CaPbS2 [R-3m, rhombohedral]
functional: PET-OMat-S (machine-learned potential)
mean atomic volume: 25.4 Å3/atom

Ga3Ta5 [I4/mcm, tetragonal], +0.8% biaxial strain in the (110) plane
functional: r2SCAN
mean atomic volume: 16.8 Å3/atom